DFT results

formula, symmetry, system, functional, remark, result, experiment
Sn5Ge3, P1, -, HISS+SOC, -, calculated band gap 0.00 eV, -
Tb2S3, Pnma, -, r²SCAN, -, electron Frohlich coupling 1.02; electron polaron binding 37 meV; electron polaron mass 0.45 m_e; mean longitudinal polar phonon 35 meV, -
HfInSSe, R3m, -, r²SCAN, -, density of states within about 0.2 eV of the Fermi level 0.425 states/eV per atom; mean Fermi velocity 5.275 10⁵ m/s, -
CoAsS (cobalt arsenic sulfide), P213, -, r²SCAN, -, electron Frohlich coupling 0.359; electron polaron binding 14 meV; electron polaron mass 4.1 m_e; hole Frohlich coupling 0.131; hole polaron binding 5.2 meV; hole polaron mass 0.53 m_e, -
Bi2ClO4Sm, P4/mmm, mobile electrons, r2SCAN with spin–orbit coupling, -, Seebeck coefficient at 600 K (doping 1e+18 per cm³) -444 μV/K; Seebeck coefficient at 600 K (doping 1e+19 per cm³) -251 μV/K; Seebeck coefficient at 600 K (doping 1e+20 per cm³) -93 μV/K, -
BaCo2O7Sn2, C2/m, at 300 K, r2SCAN+U, -, median free path (heat carriers) 20 nm; median speed (heat carriers) 3.0 km/s; median lifetime (heat carriers) 6.5 ps, -
O9Pb3Ti2Zr, Pmm2, "(110) face, terminated by half a layer of O, with PbTiO, 2 O and PbZrO beneath, from the bulk band edges", r²SCAN, -, surface electron affinity 3.66 eV, -
AsSY, Pnma, hole transport, r2SCAN with spin–orbit coupling, "The undoped crystal's own electrons and holes change the coefficient by 10 μV/K or more up to 10¹⁹ per cm³ at 300 K, up to 10¹⁹ at 600 K and up to 10²⁰ at 900 K, and the second set's often at heavier doping and lower temperature too. Those values, of which some even have their sign reversed, hang on the gap, and on giving electrons and holes the same relaxation time. r2SCAN usually makes a gap too narrow", "highest power factor over relaxation time (with a coefficient of at least 100 microvolt per K, 900 K) 84 ×10¹⁰ W/(m K² s)", -
Pd6Pt2Sn, C2/m, -, r²SCAN, "metallic, and in good metals electrons carry most of the heat", bulk over shear modulus 3.77; longitudinal sound speed 4.38 km/s; transverse sound speed 1.94 km/s; mean sound speed 2.19 km/s; Debye temperature 261 K; minimum lattice thermal conductivity 0.74 W/(m K), -
LiNO3 (lithium nitrate), R-3c, -, r²SCAN, -, formation energy -1.03 eV per atom, formation enthalpy = -483.1 kJ/mol (298 K)
NiPtF6, P-31c, at 600 K, r2SCAN+U, -, lattice thermal conductivity 3.9 W/(m K); isotopically pure lattice thermal conductivity 4.0 W/(m K); lattice thermal conductivity in 100 nm grains 3.2 W/(m K); lattice thermal diffusivity 1.2 mm²/s; isochoric heat capacity 3.33 MJ/(m³ K); heat capacity weighted anharmonic linewidth percent of frequency 4.4, -
Ba6Mn5OS15, C2221, -, r²SCAN, -, energy above hull 50 meV/atom; cohesive energy 4.39 eV/atom; density 4.36 g/cm³, -
MgTe5Zn4, P3m1, at 300 K, r2SCAN+rVV10, -, cubic forces at classical thermal displacements percent of harmonic 22; four phonon percent of heat carrying phonons scattering 22, -
CuNbTi2, P4/mmm, -, r²SCAN, -, resistivity times mean free path along worst axis 13.2 ×10⁻¹⁶ Ω m², -
KSmTe2, R-3m, at 300 K, r2SCAN+rVV10, -, lattice thermal conductivity (a) 3.5 W/(m K); lattice thermal conductivity (b) 3.5 W/(m K); lattice thermal conductivity (c) 1.9 W/(m K), -
bobierrite (Mg3(PO4)2·8H2O), -, -, r2SCAN+rVV10, -, "electrons per atom (filled shells, H 1s) 0.4; band centre from the valence band top (filled shells, H 1s) -6.79 eV; electrons per atom (filled shells, P 3p) 1.0; band centre from the valence band top (filled shells, P 3p) -4.60 eV; electrons per atom (filled shells, O 2p) 5.1; band centre from the valence band top (filled shells, O 2p) -3.07 eV", -